3R-indium(II) selenide, uniaxially strained by -3% along [1-100], zero transverse strain by evGW@r2SCAN → computed VBM–CBM gap 1.78 eV [experiment: unstrained InSe (γ, R3m): band gap 1.25 eV (single crystal, 298 K, PL peak energy, exfoliated multilayer flake about 20 nm thick, photoluminescence)]
VAlF5 [Immm] by PBEsol+U → computed VBM–CBM gap 3.17 eV